r²SCAN gives Sr2TiPd3As4 (space group P-4m2, No. 115) a DOS(E_F) of 0.35 per eV per atom.
r²SCAN gives CaPt3As (space group P4/nmm, No. 129) a DOS(E_F) of 0.56 per eV per atom.
r²SCAN gives La2Ga2Al (space group P4/mbm, No. 127) a DOS(E_F) of 0.77 per eV per atom.
r²SCAN predicts that Sc2HfCu (space group P4/mmm, No. 123) has a DOS(E_F) of 1.00 per eV per atom.
r²SCAN predicts that La5Zn4Sn (space group P4/mmm, No. 123) has a DOS(E_F) of 0.78 per eV per atom.
r²SCAN predicts that PdZn2 (space group Cmcm, No. 63) has a DOS(E_F) of 0.23 per eV per atom.
r²SCAN predicts that MgRh3Si7 (space group R-3c, No. 167) has a DOS(E_F) of 0.24 per eV per atom.
r²SCAN gives CaLaZnAl (space group F-43m, No. 216) a DOS(E_F) of 0.41 per eV per atom.
r2SCAN+U predicts that Ba3Ta4MoO15 (space group P4/mbm) has a DOS(E_F) of 0.025 per eV per atom.
r2SCAN+U gives MgMnTaO6 (space group P42nm, No. 102) a DOS(E_F) of 0.33 per eV per atom.
r2SCAN+rVV10 gives KCd4Sb3 (space group R-3m, No. 166) a DOS(E_F) of 0.032 per eV per atom.
r²SCAN predicts that SrCa8Mg4 (space group I4/mmm, No. 139) has a DOS(E_F) of 0.86 per eV per atom.